Holes in Li2ZnGeS4 (Pc, monoclinic) was studied in HSE06 + spin-orbit coupling, where its highest power factor over relaxation time (300 K) equals 9.3 ×10¹⁰ W/(m K² s), its highest power factor over relaxation time (600 K) equals 22 ×10¹⁰ W/(m K² s) and its highest power factor over relaxation time (900 K) equals 30 ×10¹⁰ W/(m K² s).